Computed values

Q: What does r²SCAN give for Ag3F4 (space group P63/m)?
A: The centroid of the phonon DOS is 150 1/cm, the TD derived from the average phonon frequency is 289 K, the max. phononic bandgap width is 10 1/cm, the zero-point energy is 28.0 meV per atom and the gravimetric heat capacity at constant volume (298 K) is 0.412 J g⁻¹ K⁻¹.